We ran DFT (r2SCAN) on the zinc chromium oxide ZnCr₃O₄ (space group Cm, No. 8) and found that its magnetic moment per formula unit is 0.00 μB.

When the thallium barium copper oxide TlBa₁₆Cu₁₅O₂₄ (space group Cm, No. 8) is calculated with r2SCANh, the total magnetic moment per formula unit is 0.00 μB.

We ran DFT (r2SCAN) on the Sr-In-Al compound Sr₆InAl₂ (space group Immm, No. 71) and found that its magnetic moment is 0.58 μB/formula unit.

When the potassium molybdenum oxide K₂Mo₂O₇ (space group P-1, No. 2) is calculated with r2SCAN+rVV10, the net magnetisation per formula unit is 0.00 Bohr magnetons.

We ran r2SCAN+rVV10 on the mercury zinc oxide Hg₂Zn₃O₅ (space group Cmc2₁, No. 36) and found that its total magnetic moment is 0.00 μB per formula unit.

We ran DFT (r2SCAN) on HfCoBN (space group P4/nmm) and found that its total spin moment is 0.00 μB/formula unit.

When the manganese antimonide MnSb (space group Cmcm, No. 63) is calculated with DFT-PBEsol, the magnetic moment is 0.00 μB/formula unit.

When the potassium ruthenium fluoride KRuF₅ (space group C2/m, No. 12) is calculated with DFT (r2SCAN), the net moment is 0.00 μB/formula unit.